Calculated properties

[ensemble Monte Carlo (on r2SCAN's valleys corrected by HSE06)] chalcopyrite AgAlS2 [I-42d], bands: hse06, direction: fastest, kelvin: 300, field: 100, length: 50: electron vd,max = 1.84 10⁷ cm/s, electron drift velocity under an applied field of 100 kV/cm = 1.83 10⁷ cm/s, electron ⟨v⟩ over the first 50 nm travelled at F = 100 kV/cm = 1.85 10⁷ cm/s